{"compound": "GaIn₃Se₄", "space_group": "P3m1, #156", "method": "MACE-MPA-0+D3(BJ) (machine-learned potential)", "unit cell volume [Å³]": 231.6, "number of formula units Z": 1, "volume per atom [Å³]": 28.95}
{"compound": "C₆F₂₆IrMoO₆Sb₄", "space_group": "P1, #1", "method": "r²SCAN+rVV10", "unit cell volume (44 atoms) [Å³]": 640.6}